First-principles data

Task: estimate the DFT-r2SCAN result for BaAlSi5O2N7 (space group P1).
Answer: Frohlich constant for electrons 2.66, polaron binding energy for electrons 130 meV, polaron-renormalized electron effective mass 0.91 m_0, αh 4.95, hole polaron binding energy 253 meV and mean polar LO phonon energy 47 meV

Task: estimate the DFT-r2SCAN result for LaBiO2Se (space group P21/m).
Answer: Frohlich constant for electrons 2.18, polaron binding energy for electrons 89 meV, polaron-renormalized electron effective mass 1.4 m_0, αh 2.94, hole polaron binding energy 120 meV and mean polar LO phonon energy 39 meV

Q: What does r2SCAN+rVV10 and r2SCAN give for Ca₂SnSe₃ (space group P3̄m1, no. 164)?
A: The Frohlich constant for electrons is 1.36, the polaron binding energy for electrons is 31 meV, the polaron-renormalized electron effective mass is 0.35 m_0, the αh is 1.65, the hole polaron binding energy is 36 meV and the polaron-renormalized hole effective mass is 0.52 m_0.

Q: What does DFT-r2SCAN give for Ca₃SeO₆ (space group R3̄, no. 148)?
A: The Frohlich constant for electrons is 2.34, the polaron binding energy for electrons is 178 meV, the polaron-renormalized electron effective mass is 1.2 m_0, the αh is 5.63 and the mean polar LO phonon energy is 74 meV.

Task: estimate the DFT-r2SCAN result for GeSiON₂ (space group P2₁, no. 4).
Answer: Frohlich constant for electrons 1.06, polaron binding energy for electrons 103 meV, polaron-renormalized electron effective mass 0.52 m_0, αh 3.11 and hole polaron binding energy 315 meV

Q: What does DFT-r2SCAN give for ZnGa₂TeO₆ (space group C2/c, no. 15)?
A: The Frohlich constant for electrons is 2.48, the polaron binding energy for electrons is 160 meV, the αh is 4.83, the hole polaron binding energy is 323 meV and the mean polar LO phonon energy is 62 meV.

Q: What does r2SCAN+rVV10 and r2SCAN give for CaYAsSe (space group R3m, no. 160)?
A: The Frohlich constant for electrons is 0.794, the polaron binding energy for electrons is 24 meV, the polaron-renormalized electron effective mass is 0.36 m_0, the αh is 0.883, the hole polaron binding energy is 27 meV and the polaron-renormalized hole effective mass is 0.53 m_0.

Task: estimate the DFT-r2SCAN result for Li₄SrP₂ (space group R3̄m, no. 166).
Answer: Frohlich constant for electrons 1.16, polaron binding energy for electrons 44 meV, polaron-renormalized electron effective mass 0.57 m_0, αh 1.31, hole polaron binding energy 49 meV and polaron-renormalized hole effective mass 0.83 m_0

Q: What does DFT-r2SCAN give for Ca₂LaVN₄ (space group Pmn2₁, no. 31)?
A: The Frohlich constant for electrons is 1.86, the polaron binding energy for electrons is 120 meV, the polaron-renormalized electron effective mass is 1.9 m_0, the αh is 2.29, the hole polaron binding energy is 146 meV and the polaron-renormalized hole effective mass is 2.9 m_0.

Q: What does DFT-r2SCAN give for CaAlO(BO₃) (space group Ccc2, no. 37)?
A: The Frohlich constant for electrons is 2.65, the polaron binding energy for electrons is 178 meV, the polaron-renormalized electron effective mass is 0.91 m_0, the αh is 13.6 and the mean polar LO phonon energy is 65 meV.

Task: estimate the DFT-r2SCAN result for Zn₂TiON₂ (space group Cmc2₁, no. 36).
Answer: Frohlich constant for electrons 1.57, polaron binding energy for electrons 110 meV, polaron-renormalized electron effective mass 1.8 m_0, αh 1.92, hole polaron binding energy 134 meV and mean polar LO phonon energy 68 meV

Task: estimate the DFT-r2SCAN result for Na₂Ca₃Si₃O₁₀ (space group C2/c, no. 15).
Answer: Frohlich constant for electrons 2.42, polaron binding energy for electrons 164 meV, polaron-renormalized electron effective mass 0.79 m_0 and mean polar LO phonon energy 66 meV

Task: estimate the DFT-r2SCAN result for SrMoO₄ (space group Cmcm, no. 63).
Answer: Frohlich constant for electrons 4.18, polaron binding energy for electrons 204 meV, polaron-renormalized electron effective mass 4.4 m_0, αh 7.40 and mean polar LO phonon energy 46 meV

Task: estimate the DFT-r2SCAN result for KH₄C₂PO₆ (space group P2₁, no. 4).
Answer: Frohlich constant for electrons 10.5, αh 12.5 and mean polar LO phonon energy 61 meV

Task: estimate the DFT-r2SCAN result for MgB₉N (space group R3̄m, no. 166).
Answer: Frohlich constant for electrons 1.06, polaron binding energy for electrons 35 meV, polaron-renormalized electron effective mass 0.52 m_0 and mean polar LO phonon energy 33 meV

Q: What does r2SCAN+rVV10 and r2SCAN give for Ca₂MgBiSb (space group Cmc2₁, no. 36)?
A: The Frohlich constant for electrons is 0.764, the polaron binding energy for electrons is 15 meV, the polaron-renormalized electron effective mass is 0.36 m_0, the αh is 0.593, the hole polaron binding energy is 13 meV and the polaron-renormalized hole effective mass is 0.25 m_0.

Q: What does DFT-r2SCAN give for Ca₃InP₃ (space group Pnma, no. 62)?
A: The Frohlich constant for electrons is 0.926, the polaron binding energy for electrons is 31 meV, the polaron-renormalized electron effective mass is 0.43 m_0, the αh is 0.998, the hole polaron binding energy is 34 meV and the polaron-renormalized hole effective mass is 0.55 m_0.

Q: What does r2SCAN+rVV10 and r2SCAN give for Cs2PoBr6 (space group Fm-3m)?
A: The Frohlich constant for electrons is 2.49, the polaron binding energy for electrons is 37 meV, the polaron-renormalized electron effective mass is 0.70 m_0 and the mean polar LO phonon energy is 14 meV.

Task: estimate the DFT-r2SCAN result for ZnGeO3 (space group C2/c).
Answer: Frohlich constant for electrons 1.47, polaron binding energy for electrons 90 meV, polaron-renormalized electron effective mass 0.39 m_0, αh 3.90, hole polaron binding energy 246 meV and polaron-renormalized hole effective mass 5.1 m_0

Q: What does r2SCAN+rVV10 and r2SCAN give for Zn₂AuGaTe₄ (space group I4̄2m, no. 121)?
A: The Frohlich constant for electrons is 0.126, the polaron binding energy for electrons is 2.8 meV, the polaron-renormalized electron effective mass is 0.070 m_0, the αh is 0.325, the hole polaron binding energy is 7.3 meV and the polaron-renormalized hole effective mass is 0.51 m_0.

Task: estimate the DFT-r2SCAN result for Cd2P2O7 (space group P-1).
Answer: Frohlich constant for electrons 2.50, polaron binding energy for electrons 129 meV, polaron-renormalized electron effective mass 0.72 m_0, αh 7.03 and mean polar LO phonon energy 50 meV

Task: estimate the DFT-r2SCAN result for BaGe4O9 (space group P321).
Answer: Frohlich constant for electrons 2.34, polaron binding energy for electrons 122 meV, polaron-renormalized electron effective mass 0.61 m_0 and mean polar LO phonon energy 51 meV

Q: What does DFT-r2SCAN give for SrHfO₃ (space group P4/mbm, no. 127)?
A: The Frohlich constant for electrons is 2.68, the polaron binding energy for electrons is 171 meV, the polaron-renormalized electron effective mass is 0.96 m_0, the αh is 4.58, the hole polaron binding energy is 302 meV and the mean polar LO phonon energy is 62 meV.

Q: What does DFT-r2SCAN give for Al2CO (space group P-4m2)?
A: The Frohlich constant for electrons is 0.768, the polaron binding energy for electrons is 70 meV, the polaron-renormalized electron effective mass is 0.34 m_0, the αh is 1.36, the hole polaron binding energy is 126 meV and the polaron-renormalized hole effective mass is 1.1 m_0.